{"formula": "CdBr2", "sg": "R-3m", "xc": "r2SCAN+rVV10", "layer strain when freed [%]": 0.0, "layer spacing in the crystal [Å]": 6.28, "shortest contact between layers [Å]": 3.90}